Simulation summary

With r2SCAN+rVV10, we obtain for C18H24Br4I2S8 (C2/m) a modulus of the bromine nuclear quadrupole coupling e²Qq/h of 336 MHz and a highest ν$_{NQR}$(Br) of 168 MHz.
Calculations on tetragonal Sc$_2$Cu$_2$Al (P4/mbm, #127) with r²SCAN yield a modulus of the copper nuclear quadrupole coupling e²Qq/h of 21.5 MHz, a highest ν$_{NQR}$(Cu) of 11.4 MHz, an electric field gradient (EFG) V$_{zz}$ at aluminum nuclei of 2.07 ×10²¹ V/m², an electric field gradient asymmetry η at the aluminum nucleus of 0.00, a modulus of the aluminum nuclear quadrupole coupling e²Qq/h of 7.33 MHz and a highest ν$_{NQR}$(Al) of 2.20 MHz.
Calculations on rhombohedral ScTaC$_2$ (R$\bar{3}$m, #166) with r²SCAN yield a modulus of the tantalum nuclear quadrupole coupling e²Qq/h of 542 MHz, a highest ν$_{NQR}$(Ta) of 116 MHz and an electric field gradient (EFG) V$_{zz}$ at carbon nuclei of -0.02 ×10²¹ V/m².
Calculations on monoclinic C$_{21}$H$_{16}$Cl$_2$O (C2/c, #15) with r2SCAN+rVV10 yield a modulus of the chlorine nuclear quadrupole coupling e²Qq/h of 68.0 MHz and a highest ν$_{NQR}$(Cl) of 34.1 MHz.
With r2SCAN+rVV10, we obtain for triclinic KHSe$_3$ (P$\bar{1}$, #2) a modulus of the hydrogen nuclear quadrupole coupling e²Qq/h of 0.110 MHz and a highest ν$_{NQR}$(H) of 0.086 MHz.
With r²SCAN, we obtain for triclinic RbPrHP$_3$O$_{10}$ (P$\bar{1}$, #2) a modulus of the hydrogen nuclear quadrupole coupling e²Qq/h of 0.158 MHz and a highest ν$_{NQR}$(H) of 0.124 MHz.
Calculations on rhombohedral CaMgIn$_4$S$_8$ (R3m, #160) with r²SCAN yield a modulus of the magnesium nuclear quadrupole coupling e²Qq/h of 0.672 MHz and a highest ν$_{NQR}$(Mg) of 0.202 MHz.
Calculations on tetragonal CaLaRu$_2$Sn$_2$ (P4mm, #99) with r²SCAN yield a modulus of the lanthanum nuclear quadrupole coupling e²Qq/h of 11.2 MHz, a highest ν$_{NQR}$(La) of 2.40 MHz, an electric field gradient (EFG) V$_{zz}$ at ruthenium nuclei of 3.30 ×10²¹ V/m², an electric field gradient asymmetry η at the ruthenium nucleus of 0.68, a modulus of the ruthenium nuclear quadrupole coupling e²Qq/h of 36.7 MHz and a highest ν$_{NQR}$(Ru) of 10.2 MHz.
With r²SCAN, we obtain for tetragonal Hf$_4$TaN$_4$ (I4/m, #87) a modulus of the tantalum nuclear quadrupole coupling e²Qq/h of 522 MHz, a highest ν$_{NQR}$(Ta) of 112 MHz, an electric field gradient (EFG) V$_{zz}$ at nitrogen nuclei of -0.43 ×10²¹ V/m², an electric field gradient asymmetry η at the nitrogen nucleus of 0.55, a modulus of the nitrogen nuclear quadrupole coupling e²Qq/h of 0.213 MHz and a highest ν$_{NQR}$(N) of 0.188 MHz.
With r²SCAN, we obtain for orthorhombic Sr$_2$CuHfS$_5$ (Cmc2$_1$, #36) a modulus of the hafnium nuclear quadrupole coupling e²Qq/h of 991 MHz and a highest ν$_{NQR}$(Hf) of 207 MHz.
With r2SCAN+rVV10, we obtain for C13H10Br2N2 (C2/c) a modulus of the bromine nuclear quadrupole coupling e²Qq/h of 564 MHz and a highest ν$_{NQR}$(Br) of 282 MHz.
Calculations on tetragonal SrPd$_4$Au$_8$ (I4/mmm, #139) with r²SCAN yield a modulus of the palladium nuclear quadrupole coupling e²Qq/h of 77.6 MHz and a highest ν$_{NQR}$(Pd) of 22.0 MHz.
With r²SCAN, we obtain for Sc2Ni9Al (P4/mmm) a modulus of the aluminum nuclear quadrupole coupling e²Qq/h of 1.09 MHz and a highest ν$_{NQR}$(Al) of 0.327 MHz.
Calculations on Ti3InN (Cmcm) with r²SCAN yield a modulus of the nitrogen nuclear quadrupole coupling e²Qq/h of 0.466 MHz and a highest ν$_{NQR}$(N) of 0.368 MHz.
With r²SCAN, we obtain for Nb4Co2N (Fd-3m) a modulus of the nitrogen nuclear quadrupole coupling e²Qq/h of 0.037 MHz and a highest ν$_{NQR}$(N) of 0.027 MHz.
Calculations on monoclinic NaBr·2H$_2$O (P2$_1$/c, #14) with r2SCAN+rVV10 yield a modulus of the bromine nuclear quadrupole coupling e²Qq/h of 21.7 MHz and a highest ν$_{NQR}$(Br) of 11.1 MHz.